Task: estimate the DFT (r2SCAN) result for GdRu₂ in P6₃/mmc, #194.
Answer: cell volume V (Z = 4) 216.2 Å³ and volume per atom 18.02 Å³

Q: What does vdW-DF-cx give for Ti₃IrO in Cmcm, #63?
A: The volume of the conventional unit cell is 263.8 Å³, the number of atoms in the cell is 20 and the volume per atom is 13.19 Å³.

Q: What does optPBE-vdW give for Mo2IrNi in I4/mmm?
A: The cell volume V (8 atoms) is 114.3 Å³.

Task: estimate the PBE+D3 result for inverse spinel Mg₂SnO₄ in Imma, #74.
Answer: unit cell volume 338.3 Å³ and number of formula units Z 4

Q: What does PBE0 give for FeSi₂ in P4₂/mnm, #136?
A: The unit-cell volume (Z = 2) is 84.92 Å³.

Task: estimate the r2SCAN+rVV10 result for LaBiSbO₆ in P2₁/c, #14.
Answer: unit cell volume 992.9 Å³ and number of formula units Z 8

Q: What does DFT (LDA) give for ordered Bi₄Te₁.₅Se₁.₅ in C2/m, #12?
A: The unit-cell volume is 873.3 Å³ and the number of atoms in the cell is 28.

Q: What does SevenNet-l3i5 (machine-learned potential) give for CdScAsS in R3m, #160?
A: The unit cell volume (hexagonal axes, 12 atoms) is 334.6 Å³ and the volume per atom is 27.88 Å³.

Task: estimate the SCAN result for Li₂GeF₆ in P3̄1m, #162.
Answer: cell volume (Z = 1) 85.83 Å³ and volume per atom 9.537 Å³

Task: estimate the DFT (r2SCAN) result for YNi₂₇Si₂₆ in Pm3̄m, #221.
Answer: unit-cell volume (54 atoms) 611.3 Å³

Task: estimate the DFT (r2SCAN) result for PbGdAgS₃ in C2/m, #12.
Answer: volume of the conventional unit cell (24 atoms) 563.5 Å³

Q: What does DFT (r2SCAN) give for KLiO in P63/mmc?
A: The volume of the conventional unit cell is 81.96 Å³ and the number of atoms in the cell is 6.

Q: What does r2SCAN+D4 give for La₅Au₂Bi₃Sb₂ in P3̄m1, #164?
A: The volume of the unit cell is 377.9 Å³, the number of formula units Z is 1 and the volume per atom is 31.49 Å³.

Q: What does PET-OMAD-S (machine-learned potential) give for Au₂CuSn₄ in R3̄m, #166?
A: The volume of the unit cell (hexagonal axes, 21 atoms) is 466.4 Å³.

Q: What does AM05 give for YNi₂GeP in I4mm, #107?
A: The unit cell volume (10 atoms) is 145.8 Å³ and the volume per atom is 14.58 Å³.

Q: What does DFT (r2SCAN) give for TiPd₅P in P4/mmm, #123?
A: The cell volume V (Z = 1) is 104.5 Å³.